| crystal | symmetry | system | theory | remark | result |
|---|---|---|---|---|---|
| tetragonal ZnAgHf | #129 | - | r2SCAN | - | Vzz(Zn) -0.92 ×10²¹ V/m²; ηQ(Zn) 0.00; unsigned quadrupole coupling constant (QCC) of Zn 2.71 MHz; highest NQR transition frequency for Zn 0.812 MHz |
| tetragonal RbNaS2H2 | #87 | - | r2SCAN | - | number of electrons in occupied 4p states per Rb atom 6.0; normalized first moment of the occupied Rb 4p projected density of states about the VBM -9.87 eV; number of electrons in occupied 1s states per H atom 0.7; normalized first moment of the occupied H 1s projected density of states about the VBM -6.28 eV; number of electrons in occupied 3p states per S atom 5.0; normalized first moment of the occupied S 3p projected density of states about the VBM -1.24 eV |
| monoclinic Cu2P7 | #12 | - | r2SCAN | without LO-TO splitting | highest-frequency Γ mode without LO–TO splitting 503 1/cm |
| hexagonal GaSr3N3 | #176 | missing N atom | r²SCAN with HSE06 band edges | further charges may be stable | (+2/+1) level relative to the valence band maximum 0.53 eV; (+2/+1) level's depth below the conduction band minimum 0.89 eV; (+1/0) level relative to the valence band maximum 1.41 eV; (+1/0) level's depth below the conduction band minimum 0.02 eV |
| antiperovskite Sr3SnO | Pm-3m | electrons | r²SCAN + SOC | The undoped crystal's own electrons and holes change the coefficient by 10 μV/K or more up to 10¹⁹ per cm³ at 300 K, up to 10¹⁹ at 600 K and up to 10²⁰ at 900 K, and the second set's often at heavier doping and lower temperature too. Those values, of which some even have their sign reversed, hang on the gap, and on giving electrons and holes the same relaxation time. r2SCAN usually makes a gap too narrow. HSE06 gives these bands no gap | maximum S²σ/τ at 300 K 3.9 ×10¹⁰ W/(m K² s); maximum S²σ/τ at 600 K 10 ×10¹⁰ W/(m K² s); maximum S²σ/τ at 900 K 18 ×10¹⁰ W/(m K² s) |
| ReB2-type RuB2 | - | neutral missing Ru atom, Ru-rich growth conditions | r2SCAN | - | unrelaxed defect formation energy 4.03 eV; net magnetic moment change Δμ 0.0 μB |
| CaMnO2Br | C2/m | - | HSE06 | - | size of the largest magnetic moment inside any manganese atomic sphere 3.26 μB |
| tetragonal PtSO4 | #84 | - | r2SCAN | - | phonon free energy Fph(50 K) 94 meV per atom; phonon free energy Fph(100 K) 92 meV per atom; phonon free energy Fph(200 K) 83 meV per atom; phonon free energy Fph(298 K) 69 meV per atom; phonon free energy Fph(600 K) -6 meV per atom; phonon free energy Fph(1000 K) -157 meV per atom |
| triclinic C3H10N10O2 | #2 | - | r²SCAN+rVV10 | - | average Bader volume per C atom 6.3 Å3; average Bader volume per H atom 3.7 Å3; average Bader volume per O atom 15.5 Å3; average Bader volume per N atom 12.5 Å3 |
| tetragonal Be4Rh3Co2 | #139 | double counting: fixed, bands: pbesol, kelvin: 600 | PBEsol+DMFT at 600 K with a fixed double counting | - | magnetic-ion character at the poorer band edge in DMFT, set to 0 if gapless or if a wide band determines the gap 0.00 % |
| NaFe2I8 | C2/m | - | r²SCAN+U+rVV10 | - | number of electrons in occupied 3d states per Fe atom 6.1; centroid of the occupied Fe 3d PDOS (EF = 0) -5.53 eV; number of electrons in occupied 5p states per I atom 5.4; centroid of the occupied I 5p PDOS (EF = 0) -1.52 eV |
| BiSrSe2F | - | Bi-site Ti in a sheet, on 1 of 4 sublattice sites | optPBE-vdW | doubtful | workfunction 4.59 eV |